## Ta2MnPt9 (space group P4/mmm)
HSE06 results
remark: other calculations of this phase find no net moment
total magnetic moment per formula unit: 5.00 μB

## Ag3VS4 (space group Pmn21)
r²SCAN+rVV10 results
net moment: 0.00 μB per formula unit

## tetragonal InPbI<sub>5</sub> (space group P4/n, tetragonal)
r²SCAN+rVV10 results
magnetic moment: 0.00 μB/formula unit

## hexagonal CoFe<sub>4</sub>Nd (space group P-6m2, hexagonal)
r2SCAN results
remark: 4f moments left out
total magnetic moment: 11.48 μB/formula unit